DFT results

crystal  symmetry  functional  result
orthorhombic TiV$_2$O$_4$  Cmmm  r2SCAN+U  cell volume V 154.8 Å³; number of formula units Z 2
trigonal MoSiC$_2$  P3m1  r2SCAN  unit cell volume (4 atoms) 46.48 Å³; volume per atom 11.62 Å³
Pr2Cu2Ge3  Cmcm  r2SCAN  volume of the conventional unit cell (28 atoms) 554.1 Å³; volume per atom 19.79 Å³
trigonal Ti$_2$C  P$\bar{3}$m1  SevenNet-l3i5 (machine-learned potential)  unit-cell volume 39.90 Å³; number of formula units Z 1
orthorhombic IrCo$_3$  Cmmm  SevenNet-l3i5 (machine-learned potential)  unit-cell volume (Z = 2) 93.24 Å³
tetragonal TaS$_2$  P4$_2$/mnm  PBEsol  unit-cell volume 117.9 Å³; number of formula units Z 2
trigonal LaInO$_3$  P3m1  rSCAN  cell volume (5 atoms) 72.37 Å³
hexagonal Zr$_4$C$_2$SbS  P$\bar{6}$m2  r2SCAN  conventional cell volume (8 atoms) 134.1 Å³
orthorhombic Na$_2$Pt$_3$O$_4$  Immm  r2SCAN  unit cell volume (18 atoms) 227.7 Å³
Mg4SSeTe2  P4/mmm  SevenNet-l3i5 (machine-learned potential)  volume of the conventional unit cell 185.8 Å³; number of formula units Z 1; volume per atom 23.22 Å³
triclinic GdTiSiO$_5$  P$\bar{1}$  r2SCAN+U  conventional cell volume 189.1 Å³; number of atoms in the cell 16; volume per atom 11.82 Å³
trigonal InBNP  P3m1  MS1  unit cell volume 55.69 Å³; number of atoms in the cell 4; volume per atom 13.92 Å³
Hf2C3  Cmcm  r2SCAN  conventional cell volume 228.3 Å³; number of formula units Z 4; volume per atom 11.41 Å³
orthorhombic Co$_2$PtNi  Pmmm  LDA  cell volume 45.65 Å³; number of formula units Z 1
tetragonal LiPt$_4$PBi$_2$  P4/mmm  MACE-MPA-0 (machine-learned potential)  volume of the unit cell (8 atoms) 199.2 Å³
tetragonal SrCuAlN  P4/nmm  PBEsol+D3(BJ)-ATM  cell volume (8 atoms) 130.5 Å³
SnSi4Ge5  Imm2  r2SCAN+SOC  volume of the unit cell 451.9 Å³; number of atoms in the cell 20; volume per atom 22.59 Å³
orthorhombic SeO$_2$  Pmc2$_1$  PET-OMAD-S+D3(BJ) (machine-learned potential)  volume of the conventional unit cell 162.0 Å³; number of atoms in the cell 12; volume per atom 13.50 Å³
rhombohedral Fr$_2$LiMn$_3$F$_{12}$  R$\bar{3}$  r2SCAN+U  conventional cell volume (hexagonal axes) 846.2 Å³; number of formula units Z 3
monoclinic CaPb$_2$SnTe$_4$  P2/m  MACE-MPA-0 (machine-learned potential)  volume of the unit cell (Z = 1) 275.5 Å³; volume per atom 34.43 Å³
Au3Cu2  R-3m  PBEsol  volume of the unit cell (hexagonal axes) 225.8 Å³; number of formula units Z 3
HfTi3Si2Ge2  Fmmm  PBE  unit-cell volume 519.5 Å³; number of atoms in the cell 32
cubic Rb$_2$Be$_2$O$_3$  I2$_1$3  HSE06  unit cell volume (28 atoms) 465.1 Å³
cubic Cd$_3$HgS$_4$  Pm$\bar{3}$m  r2SCAN  conventional cell volume (8 atoms) 164.5 Å³
monoclinic Ta$_3$Nb$_2$C$_4$N  C2/m  r2SCAN  unit cell volume 222.0 Å³; number of formula units Z 2
tetragonal AlGaAs$_2$  P4/mmm  LDA  cell volume V (4 atoms) 72.22 Å³
monoclinic TiSb$_3$P  Pm  r2SCAN  unit cell volume (Z = 1) 120.4 Å³; volume per atom 24.09 Å³
orthorhombic SrCaPdAu  Amm2  r2SCAN  cell volume V (8 atoms) 210.5 Å³
B2 TlBr  -  r2SCAN  cell volume V 63.84 Å³; number of atoms in the cell 2
monoclinic La$_2$Au$_2$Al$_3$  C2/m  r2SCAN  unit cell volume (Z = 2) 310.5 Å³
orthorhombic BaMgPd$_2$  Pmmn  r2SCAN  volume of the unit cell (Z = 2) 201.8 Å³
tetragonal Pb$_2$ZrTiO$_6$  P4/mmm  PBEsol  unit cell volume 131.0 Å³; number of atoms in the cell 10